compound & symmetry & case & functional & remark & result \\
\hline
FrPb2F5 & I4/mmm & - & r2SCAN+rVV10 & - & energy above the hull (EAH) 25 meV/atom; crystallographic density D$_x$ 7.97 g cm⁻³; formation energy per atom including spin-orbit coupling -2.555 eV/atom \\
Y2RuRhGe2 & Pmc21 & - & r²SCAN & - & germanium 4s occupation number per atom 1.3; centre of gravity of the occupied Ge 4s states with respect to the Fermi energy -9.16 eV; germanium 4p occupation number per atom 2.9; centre of gravity of the occupied Ge 4p states with respect to the Fermi energy -3.16 eV \\
Ge2SiN4 & Imma & -2.25% biaxial strain in the (001) plane, other dimensions held & PBEsol+D3(BJ) & - & calculated band gap 2.42 eV \\
tetragonal PtGaTaO$_6$ & P4$_2$nm, #102 & calculated at 600 K & r²SCAN & - & median mean free path of heat-carrying phonons 40 nm; thermal-conductivity-weighted median phonon group velocity 3.1 km s⁻¹; median lifetime of heat-carrying phonons 10 ps \\
rhombohedral Pb$_3$Si$_4$C$_2$Ge$_5$ & R3m, #160 & - & LDA & - & enthalpy of formation 0.57 eV/atom \\
orthorhombic ZrGeTe$_4$ & Cmc2$_1$, #36 & temperature: 300 & r2SCAN+rVV10 & - & c-axis κ$_{lat}$ at room temperature from first-principles Boltzmann transport (r²SCAN) 2.69 W/(m·K) \\
Y11Ta5O28 & C2/m & - & r²SCAN & not an altermagnet & current spin polarization P (maximized over direction) 0.00 %; largest altermagnetic band splitting 0.00 eV; mean altermagnetic band splitting 0.000 eV \\
tetragonal HfNb$_2$Zn & P4/mmm, #123 & - & r²SCAN & - & unscreened plasma energy of the conduction electrons 4.45 eV; lowest plasmon energy 18.02 eV; LSPR quality factor −ε′/ε″ (λ = 633 nm) 0.12; solar absorptivity of the opaque material 37 %; T$_{lum}$ (film thickness 10 nm) 19 %; width of the hyperbolic region 0.00 eV \\
trigonal TeS$_2$ & P$\bar{3}$m1, #164 & - & r2SCAN+rVV10 shifted to the HSE06 gap & - & calculated onset–gap separation (E$_{onset}$ − E$_{gap}$) 0.48 eV; direct absorption onset at α = 10 μm⁻¹ 1.64 eV; absorption coefficient at 589 nm from direct transitions 29 per μm; ideal solar cell efficiency η (thickness L = 0.5 μm, direct absorption) 16.4 % \\
SrZn2Sb2 & P-3m1 & La on Sr's site, in the growth that favours it most & r2SCAN+rVV10 with HSE06 band edges & - & formation energy at the VBM for charge state +1 0.16 eV; formation energy at the VBM for charge state 0 0.54 eV \\
Cu2In2Se3S & C2 & (110) surface, ending in Cu over Se, from the bulk band edges & r²SCAN & - & VBM depth below vacuum 5.03 eV \\
GaN covered by a-Y$_{0.7}$P$_{0.3}$O$_{1.8}$ & - & - & r2SCAN with hybrid band edges & a learned potential made the glass & hole tunneling barrier 1.18 eV \\
tetragonal TaNi$_{12}$In$_3$ & P4/mmm, #123 & - & r²SCAN & - & saturation magnetization 0.099 T; DOS spin polarization at E$_F$ -59 % \\
monoclinic K$_2$MgZn$_2$Se$_4$ & C2/m, #12 & - & HSE06 & - & calculated E$_g$^dir 3.02 eV; calculated band gap in the presence of spin-orbit coupling 2.93 eV \\
Hg2SnSiP4 & I-4 & - & PET-OMAD-S+D3(BJ) (machine-learned potential) & without LO-TO splitting & maximum zone-center phonon frequency (no LO-TO splitting) 460 cm^-1 \\
Hf3NbCo8 & R3m & - & r2SCAN+DMFT at 600 K with a fixed double counting & - & minimum of the magnetic-ion character at the VBM and at the CBM (DMFT, 0 if gapless or if the gap is set by a wide band) 0.00 % \\
LaIr$_5$ deposited on BAs (001) & - & - & r2SCAN with HSE06 band edges & this method failed its lab check & Schottky barrier to the conduction band 1.15 eV; Schottky barrier to the valence band 0.61 eV \\
NaAgS & P4/nmm & - & PBEsol & - & enthalpy of formation -0.60 eV/atom \\
rhombohedral Li$_3$Y$_3$VS$_8$ & R$\bar{3}$m, #166 & - & r²SCAN & - & energy above the hull (EAH) 59 meV/atom; crystal binding energy relative to isolated atoms 4.88 eV/atom; crystallographic density D$_x$ 3.18 g cm⁻³ \\
hexagonal ordered BaGe$_{2.5}$Si$_{1.5}$O$_9$ & P$\bar{6}$, #174 & free carriers (electrons) & HSE06 with spin–orbit coupling & - & Seebeck coefficient at room temperature and a carrier concentration of 1e+18 cm⁻³ -398 uV/K; Seebeck coefficient at room temperature and a carrier concentration of 1e+19 cm⁻³ -208 uV/K; Seebeck coefficient at room temperature and a carrier concentration of 1e+20 cm⁻³ -66 uV/K \\
Cd3Se2S & Cc & interstitial Cu & a hydrogen-like model (on r2SCAN+rVV10's band mass) & a hydrogen-like estimate & ionization energy of the deepest defect level, measured from the nearer band edge 0.02 eV \\
cubic Ti$_6$InBi & Pm$\bar{3}$, #200 & - & PBEsol & - & enthalpy of formation -0.17 eV/atom \\
rhombohedral Mg$_2$AlBiO$_6$ & R3, #146 & (0001) in-plane biaxial strain of -0.8% & r²SCAN & - & V/N 10.5 Å3/atom \\
monoclinic N$_2$Te$_3$O & Cc, #9 & - & r2SCAN+D3(BJ) & - & V/N 20.1 Å3/atom \\
orthorhombic SmScSe$_3$ & Cmcm, #63 & - & r²SCAN & - & electron effective mass along a 0.41 mₑ; m$_e$* along c 0.71 mₑ; conduction-band effective mass along b 0.82 mₑ \\
GaAl3N3P & Amm2 & - & LDA & - & enthalpy of formation -1.00 eV/atom \\
Ba2HfS4 & I4/mmm & -0.75% biaxial strain in the (001) plane & r²SCAN & - & V/N 27.3 Å3/atom \\
P3121 GaPO4(0001) on R-3 NaBiO3(0001) & - & - & r2SCAN+rVV10 with HSE06 band edges & - & VBO (GaPO$_4$ relative to NaBiO$_3$) 0.55 eV; CBO (GaPO$_4$ relative to NaBiO$_3$) 4.62 eV \\
monoclinic Cs$_4$Fe$_2$O$_5$ & C2/c, #15 & - & r2SCAN+U & - & elastic stiffness C44 17.6 GPa; elastic stiffness C55 18.7 GPa; elastic stiffness C66 12.0 GPa; elastic stiffness C15 -2.8 GPa; elastic stiffness C25 3.5 GPa; elastic stiffness C35 5.1 GPa \\
hexagonal LaFeAl$_9$ & P6$_3$/mmc, #194 & - & r²SCAN & - & reflectivity for light of wavelength 450 nm 65 %; reflectivity for light of wavelength 550 nm 67 %; reflectivity for light of wavelength 633 nm 65 %; reflectivity for light of wavelength 650 nm 65 % \\
orthorhombic TaNb$_2$N$_3$ & Immm, #71 & - & WC & - & near-Fermi-level density of states (DOS, window half-width ≈ 0.2 eV) 0.466 states/eV per atom \\
monoclinic BiGaTe & Cm, #8 & - & r2SCAN+rVV10 & - & NN Ga–Te separation 2.65 Å; NN Bi–Ga separation 2.74 Å \\